DFT results

DyTaO4 (P2/c); r²SCAN shifted to the HSE06 gap; n(589 nm) at 15° from c 2.02; refractive index nb at 589 nm 2.05; RI at 589 nm (vibration direction 21° from a) 2.14
RuOF (No. 84); r²SCAN shifted to the HSE06 gap; n(E ⊥ c) at 589 nm 2.97; index of refraction along c at a wavelength of 589 nm 1.86
Li2MnN2 (P-3m1); r²SCAN shifted to the HSE06 gap; n(E ⊥ c) at 589 nm 3.82; index of refraction along c at a wavelength of 589 nm 2.86
KO₄H₄F (No. 61); r²SCAN shifted to the HSE06 gap; na(589 nm) 1.47; refractive index nb at 589 nm 1.50; index of refraction along c at a wavelength of 589 nm 1.42
Li2SrSbH (Cmcm); r²SCAN shifted to the HSE06 gap; na(589 nm) 3.14; refractive index nb at 589 nm 3.02; index of refraction along c at a wavelength of 589 nm 3.34